MgB9N (R-3m), interstitial Co; DFT-r2SCAN; Co–host binding energy for a single guest atom: -3.67 eV; volume occupied by a single inserted Co atom: 7.5 Å3; Co-induced change in net cell magnetic moment (one atom added): 1 μB